Calculated properties

Au2CsPS4 [No. 5]; r2SCAN+rVV10; unit cell volume: 407.7 Å³; number of formula units Z: 2; volume per atom: 25.48 Å³
AgBi2O6V [No. 146]; r2SCAN meta-GGA; unit cell volume (hexagonal axes, Z = 3): 419.1 Å³
HgIn2Se4 (mercury indium selenide) [No. 111]; PET-OMat-S (machine-learned potential); unit cell volume: 214.0 Å³; number of atoms in the cell: 7
ordered Sn0.25Ge0.375Si0.375 [No. 38]; DFT-LDA; unit cell volume (16 atoms): 382.1 Å³; volume per atom: 23.88 Å³
AsBaNi [No. 62]; r2SCAN meta-GGA; unit cell volume (Z = 4): 293.8 Å³
CaO6Sn2Sr [No. 121]; DFT (PBE); unit cell volume: 266.5 Å³; number of formula units Z: 2
AlMoTaTi3 [No. 139]; PET-MAD-S 1.6 (machine-learned potential); unit cell volume (Z = 4): 397.2 Å³
GaInN2 [No. 166]; MACE-MPA-0 (machine-learned potential); unit cell volume (hexagonal axes): 135.6 Å³; number of formula units Z: 3; volume per atom: 11.30 Å³
C4MgNa2 [No. 134]; r2SCAN meta-GGA; unit cell volume: 267.0 Å³; number of atoms in the cell: 14
WB4 (tungsten tetraboride) [No. 194]; HSE06 hybrid DFT; unit cell volume (Z = 2): 81.83 Å³
BaGeO3 (barium germanate) [No. 15]; r2SCAN meta-GGA; unit cell volume (40 atoms): 661.2 Å³; volume per atom: 16.53 Å³
Al2B6Ti [No. 191]; r2SCAN meta-GGA; unit cell volume (Z = 3): 228.7 Å³